[PBEsol] orthorhombic RuRe2V2Si (Cmmm): magnetic moment per formula unit = 0.00 μB